First-principles data

crystal; symmetry; method; electron-phonon coupling λ in r2SCAN
YSc2Se3; P-3m1; linear response in r2SCAN; 1.18